DFT results

r2SCAN, Reuss's bound at 300 K predicts that GdNi3Al9 (R32) has a Reuss bulk modulus at 300 K by r2SCAN of 107.9 GPa.

In experiments on AlSb (F-43m), the bulk modulus is 58.17 GPa. r2SCAN+rVV10, Reuss's bound at 300 K predicts that AlSb (F-43m) has a Reuss bulk modulus at 300 K by r2SCAN of 56.3 GPa.